DFT results

| Crystal | Space group | System | Theory | Remark | Result |
|---|---|---|---|---|---|
| triclinic MnC6H2O4N2·2H2O | P-1 | - | HSE06 | - | clamped-ion dielectric permittivity ε(∞) 2.85; refractive index 1.69; birefringence 0.373; reflectivity below the band gap 0.065; electronic polarisability 17.9 Å³ per formula unit |
| tetragonal CuAuZr | I4mm | (100)-oriented surface, 8.5 Å film | PBEsol | - | density of states within about 0.2 eV of the Fermi energy 0.758 states/eV per atom |
| orthorhombic IrRuLa4 | Cmmm | (100)-oriented surface, 14.1 Å film | r²SCAN+SOC | - | density of states within about 0.2 eV of the Fermi energy 0.660 states/eV per atom |
| orthorhombic Ni2GdSiH | Cmcm | - | r2SCAN | - | plasma frequency 3.45 eV; Fermi velocity vF (rms) 4.29 ×10⁵ m/s; ρ0 × λ 18.5 ×10⁻¹⁶ Ω m²; minimum plasma energy ħω_p 2.46 eV; maximum plasma energy ħω_p 4.08 eV; electrical resistivity times electron mean free path (ρ·λ) for transport along the best axis 14.4 ×10⁻¹⁶ Ω m² |
| HfZr4N6 | Cmcm | - | r2SCAN | - | reflectivity at 450 nm 23 %; reflectivity at 550 nm 15 %; reflectivity at 633 nm 21 %; reflectivity at 650 nm 26 % |
| tetragonal HfCd4Pb2O8 | I4/mmm | (103)-oriented surface | r2SCAN | - | surface energy per unit area 0.44 J/m2 |
| orthorhombic TlDy3S | Pnma | - | r²SCAN+rVV10 | 4f moments left out; the magnetic order is undecided | magnetization M 0.16 Bohr magnetons per atom |
| orthorhombic Al5CuPdSr | Imm2 | - | r2SCAN | - | mean Sr Bader volume 18.8 Å^3; mean Pd Bader volume 34.1 Å^3; mean Cu Bader volume 27.4 Å^3; mean Al Bader volume 13.3 Å^3 |
| monoclinic RhSr2SbO6 | P21/c | Ni substituting for Rh, in the growth that favours it most | r²SCAN with HSE06 band edges | further charges may be stable | formation energy with the Fermi level at midgap -0.22 eV |
| tetragonal TiErGe | P4/nmm | - | r2SCAN | - | reflectivity at 450 nm 54 %; reflectivity at 550 nm 47 %; reflectivity at 633 nm 46 %; reflectivity at 650 nm 44 % |
| trigonal Nb2Ta3CN4 | P3m1 | - | r2SCAN | - | phonon-limited in-plane resistivity ρab at 300 K 17.70 μΩ cm; e-ph coupling constant 0.246; electronic mean free path at T = 300 K 8.237 nm |
| tetragonal GeTcO4 | I41md | - | r2SCAN | - | magnetization M 0.00 Bohr magnetons per atom |
| tetragonal Cu5PdBaP2 | P4/mmm | - | r2SCAN | metallic, and in good metals electrons carry most of the heat | Pugh ratio (K/G) 3.12; longitudinal sound velocity 4.04 km/s; sound velocity vT (shear mode) 1.92 km/s; vm 2.16 km/s; characteristic Debye temperature Θ 252 K; minimal lattice thermal conductivity (k_min) 0.67 W/(m·K) |
| orthorhombic PtCo4 | Imma | - | r²SCAN+SOC | - | total spin magnetisation (μ₀M_spin) 1.58 T |
| tetragonal TlLi5O4 | P42/nmc | O self-interstitial | r²SCAN with HSE06 band edges | - | (+/0) CTL above the VBM 1.22 eV; (+/0) CTL below the CBM 2.08 eV; (0/-) CTL above the VBM 2.61 eV; (0/-) CTL below the CBM 0.69 eV; (-/2-) CTL above the VBM 2.91 eV; (-/2-) CTL below the CBM 0.39 eV |
| YAgW2O8 | C2/m | at 300 K | r2SCAN | - | 50% thermal conductivity accumulation frequency at 100 nm grain size 80 cm⁻¹; 90% thermal conductivity accumulation frequency at 100 nm grain size 429 cm⁻¹ |
| YPSe4 | P21/c | - | r²SCAN+rVV10 | - | valence band DOS mass 1.9 m0; valence-band effective DOS at 300 K 6.4e+19 per cm³; energy spacing of the two uppermost valence bands 0.06 eV |
| La2Zn5Ge | Cmcm | - | r2SCAN | - | stiffness coefficient c44 33.1 GPa; stiffness coefficient c55 54.0 GPa; stiffness coefficient c66 38.0 GPa |
| NaCl-type YAs | - | Pd at infinite dilution | r2SCAN | it replaces As; with a chemical potential of -3.63 eV for the replaced atom | solution energy E_sol (elemental solute reference) -1.17 eV |
| monoclinic NaLi2FeCO7P | P21 | - | r²SCAN+U | - | E_hull 33 meV atom⁻¹; density 2.97 g cm⁻³ |
| monoclinic AlGaCu2S2Se2 | C2 | Hg substituting for Cu (site 2 of 2), 1 in 10 | r2SCAN | - | lattice parameter a 7.834 Å; lattice parameter b 10.83 Å; unit-cell edge length c 5.495 Å; ⟨dNN⟩ (dopant site, 4-fold coordination) 2.717 Å; relative change in mean atomic volume 2.691 % |
| trigonal ordered CdTe0.5Se0.5 | P3m1 | p-type transport | r²SCAN+SOC | The undoped crystal's own electrons and holes change the coefficient by 10 μV/K or more up to 10¹⁸ per cm³ at 600 K and up to 10¹⁹ at 900 K, and the second set's often at heavier doping and lower temperature too. Those values, of which some even have their sign reversed, hang on the gap, and on giving electrons and holes the same relaxation time. r2SCAN usually makes a gap too narrow. HSE06 gives these bands a gap of 0.78 eV | peak relaxation-time-normalized power factor at 300 K 3.7 ×10¹⁰ W/(m K² s); peak relaxation-time-normalized power factor at 600 K 10 ×10¹⁰ W/(m K² s); peak relaxation-time-normalized power factor at 900 K 18 ×10¹⁰ W/(m K² s) |
| Y8GeBi3Te4 | R-3m | - | r²SCAN+rVV10 | - | real permittivity ε′ at 633 nm 9.8; absorptive part ε2 of the complex permittivity for 633 nm light 8.1 |
| triclinic C8H9CoNO6 | P-1 | (110)-oriented surface, terminated by H (out of HON) over 2 H (out of 3 H), H (out of 3 H), ON (out of HON) and 2 H, from the bulk band edges | HSE06 | - | surface EA 2.15 eV |